Calculations on Ca₄PtAu [C2/c, monoclinic] with r2SCAN meta-GGA yield an ε2 at 3 eV excluding the intraband (Drude) term of 2.5 and an ε2 at 5 eV excluding the intraband (Drude) term of 4.1.
Calculations on Pt2AsTe [P-6m2] with r2SCAN meta-GGA yield an ε2 at 3 eV excluding the intraband (Drude) term of 6.2 and an ε2 at 5 eV excluding the intraband (Drude) term of 9.7.